When the (100) W2RuPt surface (space group I4/mmm) (3.9 Å film) is calculated with r2SCAN, the surface energy σ is 3.16 J m⁻².
When the (211) Ti3Nb2Mo surface (space group P2_1/m) is calculated with r2SCAN, the surface energy σ is 2.19 J m⁻².
We ran PBEsol on the (110) Ta3Nb5 surface (space group P4/mmm) (11.6 Å film) and found that its surface energy σ is 2.42 J m⁻².
When the (21-30) SrIn2P2 surface (space group P6_3/mmc) is calculated with r2SCAN, the surface energy σ is 0.80 J m⁻².
When the (110) NaCuC2 surface (space group P4/mmm) (13.1 Å film) is calculated with r2SCAN, the surface energy σ is 0.22 J m⁻².
When the (110) K2HgGeTe4 surface (space group I-42m) is calculated with r2SCAN (remark: perhaps lowered by a distortion), the surface energy σ is 0.51 J m⁻².
We ran r2SCAN on the (110) surface of YSc4O (space group Cmcm) and found that its surface energy σ is 1.17 J m⁻².
When the (110) Cu2SnTeS2 surface (space group Cmc2_1) is calculated with r2SCAN, the surface energy σ is 0.29 J m⁻².
When the (10-10) Y3MnAl3Ge2 surface (space group P-62m) (6.0 Å film) is calculated with optB88-vdW (remark: not the ground state; doubtful: it includes the strain energy of another functional's geometry), the surface energy σ is 1.45 J m⁻².
When the (310) surface of BaCdSb2 (space group Pnma) is calculated with r2SCAN+rVV10, the surface energy σ is 0.63 J m⁻².
We ran r2SCAN on the (11-23) surface of GaCrO3 (space group R3c) (remark: may be polar) and found that its surface energy σ is 1.87 J m⁻².
We ran r2SCAN on the (101) surface of YWC2 (space group Pnma) (ending in Y over C and Y) and found that its surface energy σ is 1.90 J m⁻².
When the (100) Ba5Bi2P surface (space group C2/c) (half a layer of Ba termination above Ba and Bi) is calculated with r2SCAN+rVV10, the surface energy σ is 0.51 J m⁻².
When the (001) barium sulfate surface (space group I-4) is calculated with r2SCAN, the surface energy σ is 0.47 J m⁻².
When the (101) Rb3ReO5 surface (space group P2_1/c) is calculated with r2SCAN, the surface energy σ is 0.19 J m⁻².
We ran r2SCAN on the (001) CaV3Sb4 surface (space group Fmmm) (Ca termination above 2 Sb) and found that its surface energy σ is 0.33 J m⁻².
We ran r2SCAN on the (001) surface of YPdGa2 (space group Cmcm) (ending in Ga over YPd) and found that its surface energy σ is 1.47 J m⁻².
We ran r2SCAN on the (112) MgPd5Te surface (space group P4/mmm) and found that its surface energy σ is 1.13 J m⁻².
We ran r2SCAN on the (10-10) AlB2-type magnesium diboride surface (space group P6/mmm) (half a layer of Mg termination above B) and found that its surface energy σ is 2.49 J m⁻².
When the (201) OsGe surface (space group P2_13) is calculated with r2SCAN, the surface energy σ is 1.88 J m⁻².
We ran r2SCAN on the (10-11) KYO2 surface (space group R-3m) (half a layer of K termination above O) and found that its surface energy σ is 0.98 J m⁻².
We ran r2SCAN on the (210) surface of Ca2BN2F (space group Pnma) (ending in N over F) and found that its surface energy σ is 0.68 J m⁻².
When the (111) surface of Sc2Ir3Al (space group Cmmm) is calculated with r2SCAN, the surface energy σ is 2.27 J m⁻².
When the (10-11) surface of Ta9Os8AuSn3Sb6 (space group P31m) is calculated with r2SCAN (remark: may be polar), the surface energy σ is 2.22 J m⁻².